First-principles data

Mg2O3V (Immm) by PBEsol with ACBN0's U's → average p-shell U value of the most electronegative anion from the ACBN0 functional 9.6 eV